DFT results

RbSbO(OH)₄ (No. 2) by r2SCAN -> electron mass (at 11° from c) 0.46 m_e, electron mass (at 8° from [1−10]) 0.49 m_e, electron mass (at 23° from the normal to the bc plane) 0.55 m_e
barium calcium lead chloride (BaCaPb₂Cl₈) (No. 47) by r2SCAN+rVV10 -> electron mass (along c) 0.36 m_e, electron mass (along a) 0.37 m_e, electron mass (along b) 0.92 m_e
Ag(HF₂)F₂ (No. 63) by r2SCAN+rVV10 -> electron mass (along a) 0.97 m_e, electron mass (along c) 45 m_e
potassium magnesium chromium fluoride (K₂MgCrF₆) (No. 139) by r2SCAN+U -> electron mass (in the ab plane) 3.0 m_e
lanthanum oxysulphate (La₂O₂(SO₄)) (No. 121) by r2SCAN -> electron mass (in the ab plane) 3.0 m_e, electron mass (along c) 3.7 m_e
Pb₈Zn(BO₃)₆ (No. 148) by r2SCAN -> electron mass (in the ab plane) 1.8 m_e, electron mass (along c) 4.0 m_e
potassium chromium sulfide (K₃CrS₃) (No. 12) by r2SCAN+rVV10 -> electron mass (along b) 3.0 m_e, electron mass (along a) 11 m_e
C₄H₉CaCl₂N₃O₁₁ (No. 2) by r2SCAN+rVV10 -> electron mass (at 8° from [10−1]) 2.9 m_e, electron mass (at 22° from a) 21 m_e
rubidium nickel palladium fluoride (Rb₂NiPd₃F₁₂) (No. 5) by r2SCAN+U -> electron mass (at 21° from the normal to the ab plane) 3.5 m_e, electron mass (along [10−1]) 40 m_e
potassium samarium actinium telluride (K₃SmAc₂Te₆) (No. 12) by r2SCAN+rVV10 -> electron mass (along b) 0.42 m_e, electron mass (at 29° from the normal to the ab plane) 0.49 m_e, electron mass (at 7° from [10−1]) 0.69 m_e
cobalt tin oxide (Co₃SnO₈) (No. 186) by r2SCAN+U -> electron mass (in the ab plane) 5.0 m_e
sodium silver manganese iodide (NaAgMnI₄) (No. 82) by r2SCAN+U+rVV10 -> electron mass (in the ab plane) 0.30 m_e, electron mass (along c) 0.31 m_e
BaFe(BO₃)₂ (No. 2) by r2SCAN+U -> electron mass (at 13° from [10−1]) 4.3 m_e, electron mass (at 16° from b) 5.7 m_e, electron mass (at 22° from [111]) 15 m_e
lithium thallium silver chloride (LiTlAgCl₃) (No. 11) by r2SCAN+rVV10 -> electron mass (along b) 0.66 m_e, electron mass (at 14° from a) 1.2 m_e, electron mass (at 14° from the normal to the ab plane) 3.0 m_e
Sc₂InIO₈ (No. 65) by r2SCAN -> electron mass (along a) 0.47 m_e, electron mass (along b) 0.54 m_e, electron mass (along c) 0.72 m_e
Tm(OH)₂Cl (No. 62) by r2SCAN+rVV10 -> electron mass (along b) 0.77 m_e, electron mass (along a) 1.0 m_e, electron mass (along c) 1.4 m_e